Calculations on Nb3Pd4Si4 in Immm (in the Zr3Pd4Si4 lattice) with HSE06 hybrid DFT yield a density of states within about 0.4 eV of the Fermi energy of 0.419 states/eV per atom.
Calculations on Mo_Ta in C14 Laves phase TaCo2 (1 in every 12 substituted) with HSE06 hybrid DFT yield a density of states within about 0.4 eV of the Fermi energy of 0.418 states/eV per atom, a spin polarisation in the vicinity of the Fermi level of 26.46 %, a cell spin magnetic moment of 51.72 Bohr magnetons and a max. atomic spin moment ms of 2.183 Bohr magnetons.
With GGA-PBEsol, we obtain for FeIr4ZnGa2 in P4/mmm a density of states within about 0.4 eV of the Fermi energy of 0.406 states/eV per atom, a spin polarisation in the vicinity of the Fermi level of -24.83 % and a max. atomic spin moment ms of 3.186 Bohr magnetons.
With MGGAC, we obtain for BaAg2Ge2 in I4/mmm a density of states within about 0.4 eV of the Fermi energy of 0.356 states/eV per atom.